At the r²SCAN+U and PBEsol+U level, tetragonal BiNiRhO6 [P42nm] shows a wavenumber of the highest-lying longitudinal polar phonon of 694 cm^-1.
According to r²SCAN, monoclinic MoNiPd4 [P2/m] has an E_form of -0.01 eV/atom.